Simulation summary

Task: estimate the LAK result for BaBeSbH (space group P3m1).
Answer: unit-cell volume 89.20 Å³ and number of formula units Z 1

Q: What does PBE give for monoclinic SbAl5P3As3 (space group Cm)?
A: The cell volume V is 547.1 Å³, the number of atoms in the cell is 24 and the volume per atom is 22.79 Å³.

Task: estimate the PET-OMat-S (machine-learned potential) result for trigonal In4Cu4AgPt3 (space group P3m1).
Answer: unit cell volume 198.6 Å³ and number of formula units Z 1

Task: estimate the LDA result for ZnSc2SnN4 (space group I-4).
Answer: unit cell volume 214.8 Å³ and number of atoms in the cell 16

Q: What does r2SCAN give for SrLaCuO4 (space group I4mm)?
A: The unit cell volume is 183.5 Å³, the number of atoms in the cell is 14 and the volume per atom is 13.11 Å³.

Q: What does r2SCAN give for tetragonal AgZnRh4Sc2B (space group I4mm)?
A: The volume of the conventional unit cell (18 atoms) is 261.1 Å³.

Task: estimate the r²SCAN+rVV10 result for tetragonal AgTmTe2.
Answer: cell volume V 226.6 Å³ and number of atoms in the cell 8

Task: estimate the vdW-DF3-opt1 result for tetragonal ZnPt2Au (space group I-4m2).
Answer: cell volume V (8 atoms) 122.6 Å³

Q: What does HSE06 give for Ca2Ga2O5 (space group Pbca)?
A: The unit-cell volume is 921.6 Å³, the number of atoms in the cell is 72 and the volume per atom is 12.80 Å³.

Task: estimate the PET-MAD-S 1.6 (machine-learned potential) result for cubic InKFr2Cl6 (space group Fm-3m).
Answer: volume of the unit cell 1312 Å³, number of atoms in the cell 40 and volume per atom 32.80 Å³

Task: estimate the r2SCAN result for hexagonal VKCl3 (space group P63/mmc).
Answer: conventional cell volume (Z = 2) 248.3 Å³

Q: What does r2SCAN give for monoclinic Co2W (space group C2/m)?
A: The volume of the unit cell is 142.5 Å³ and the number of atoms in the cell is 12.

Task: estimate the PBEsol result for hexagonal Sn5Ba (space group P6/mmm).
Answer: unit cell volume (6 atoms) 173.9 Å³

Q: What does r2SCAN give for D019 Ti3Ga (space group P63/mmc)?
A: The cell volume V is 129.3 Å³ and the number of formula units Z is 2.

Q: What does r2SCAN give for wolframite-type scandium orthotantalate?
A: The volume of the conventional unit cell is 139.7 Å³, the number of formula units Z is 2 and the volume per atom is 11.64 Å³.

Task: estimate the SevenNet-l3i5 (machine-learned potential) result for monoclinic YLuO3 (space group P2/m).
Answer: volume of the conventional unit cell (Z = 2) 133.4 Å³

Task: estimate the PET-OMAD-S (machine-learned potential) result for orthorhombic BiLu5Te4 (space group Immm) (remark: doubtful: it relaxed to a cell whose proportions differ from the given one's by over 8%).
Answer: unit cell volume 551.0 Å³ and number of formula units Z 2

Q: What does r²SCAN+rVV10 give for orthorhombic Bi2Se2S (space group Pnma)?
A: The unit cell volume (20 atoms) is 542.0 Å³.

Q: What does r2SCAN give for rhombohedral Zn6MgTe7 (space group R3m)?
A: The unit cell volume (hexagonal axes) is 1229 Å³ and the number of atoms in the cell is 42.

Q: What does r2SCAN give for tetragonal AgSc (space group P4/nmm)?
A: The conventional cell volume (4 atoms) is 81.50 Å³ and the volume per atom is 20.38 Å³.

Q: What does r²SCAN+SOC give for tetragonal Sn4S3Se (space group I4/mmm)?
A: The unit cell volume (16 atoms) is 403.5 Å³.

Task: estimate the r2SCAN result for cubic Zn3Si7P6 (space group I-43m).
Answer: unit cell volume 1311 Å³ and number of atoms in the cell 64

Q: What does PET-MAD-S 1.6 (machine-learned potential) give for vacancy-ordered double perovskite cesium hexachloroplatinate(IV) (space group Fm-3m)?
A: The cell volume V is 1105 Å³ and the number of atoms in the cell is 36.

Task: estimate the r2SCAN result for cubic AlAuTi (space group F-43m).
Answer: cell volume (12 atoms) 223.4 Å³

Task: estimate the PW91 result for rhombohedral Sn2SSe (space group R-3m).
Answer: unit cell volume (hexagonal axes) 323.1 Å³ and number of formula units Z 3

Task: estimate the SevenNet-l3i5+D3(BJ) (machine-learned potential) result for berndtite (stannic sulfide) (space group P-3m1).
Answer: unit cell volume 67.68 Å³, number of atoms in the cell 3 and volume per atom 22.56 Å³

Q: What does PBEsol give for tetragonal Bi2Sr5O2 (space group P4/mmm)?
A: The unit-cell volume (Z = 1) is 254.1 Å³.

Q: What does HSE06 give for tetragonal PdRuZr4 (space group P4/mmm)?
A: The cell volume V (Z = 1) is 116.5 Å³.

Task: estimate the r2SCAN result for tetragonal Be2B2O3 (space group I41/amd).
Answer: unit cell volume (Z = 4) 193.8 Å³

Task: estimate the PBE result for orthorhombic TiNbSi2 (space group Cmmm).
Answer: volume of the unit cell (Z = 2) 122.6 Å³

Task: estimate the r²SCAN+rVV10 result for trigonal HfTeS (space group P3m1).
Answer: conventional cell volume 79.68 Å³ and number of atoms in the cell 3

Task: estimate the r²SCANh result for triclinic Al23Y11Ge2N36 (space group P1).
Answer: volume of the unit cell (Z = 1) 885.6 Å³